When Ho2OSeF2 (space group P6_3/m, No. 176) is calculated with r²SCAN, the rms displacement at 298 K (Ho, c) is 0.064 Å, the rms displacement at 298 K (Ho, perpendicular to c) is 0.069 Å, the rms displacement at 298 K (O, c) is 0.072 Å, the rms displacement at 298 K (O, perpendicular to c) is 0.073 Å, the rms displacement at 298 K (Se, c) is 0.075 Å and the rms displacement at 298 K (Se, perpendicular to c) is 0.076 Å.